First-principles data

mBEEF predicts that Ba1 Be2 P2 (I4/mmm) has a conventional cell volume (Z = 2) of 180.4 Å³.